Crystal & Symmetry & Functional & Result \\
\hline
Cu3Ni & P-6m2 & PET-OMAD-S (machine-learned potential) & lowest optical phonon at the zone centre (negative if imaginary) 80.05 cm⁻¹; mean linear thermal expansion coefficient at 300 K 14.02 10⁻⁶/K; thermal expansion coefficient across the c axis at 300 K 12.80 10⁻⁶/K; thermal expansion coefficient along the c axis at 300 K 16.44 10⁻⁶/K; mean Grüneisen parameter at 300 K 2.008; heat capacity at constant pressure at 300 K 95.60 J/(mol K) \\
GaLa$_3$ & Pm-3m & a learned potential, harmonic, at constant volume, on a structure that the potential relaxed and DFT didn't & harmonic heat capacity at 298 K by a learned potential 98.8 J/(mol K) \\